Calculated properties

With SevenNet-0 (machine-learned potential), we obtain for TiSiN2O (space group Cc, #9) a cell volume (20 atoms) of 290.0 Å³ and a volume per atom of 14.50 Å³.